[GGA-PBEsol] rutile GeO2: crystallographic density Dx = 6.139 g/cm^3, mean NN distance = 1.885 Å, cell length a = 4.429 Å, c-axis length = 2.885 Å, average Ge-site bond length (6 nearest neighbors) = 1.896 Å [observed: density 6.239 g/cm³ (α, tetragonal, 293 K), a = 4.39, c = 2.86 Å (rutile)]
[r²SCAN] CsAgSiCl6 [#4]: crystallographic density Dx = 2.96 g/cm^3, energy above the lowest-energy combination of other phases = 18 meV/atom, cohesive energy = 3.22 eV atom⁻¹